Within r2SCAN+rVV10, copper gallium oxide (11-20) deposited on silicon disulfide (110) is found to have a work of separation of 0.371 J/m², a shortest distance across of 2.54 Å and an interface dipole of 0.683 eV. Within r2SCAN + SOC, holes in the valence band of Cu3AsO4 (I-42m) (remark: The undoped crystal's own electrons and holes change the coefficient by 10 μV/K or more up to 10²¹ per cm³ at 300 K, up to 10²¹ at 600 K and up to 10²¹ at 900 K, and the second set's often at heavier doping and lower temperature too. Those values, of which some even have their sign reversed, hang on the overlap, and on giving electrons and holes the same relaxation time. r2SCAN can close a real gap. HSE06 gives these bands a gap of 0.39 eV) is found to have a Seebeck coefficient at 900 K (doping 1e+18 per cm³) of -66 μV/K, a Seebeck coefficient at 900 K (doping 1e+19 per cm³) of -66 μV/K, a Seebeck coefficient at 900 K (doping 1e+20 per cm³) of -65 μV/K and a Seebeck coefficient at 900 K (doping 1e+21 per cm³) of -60 μV/K.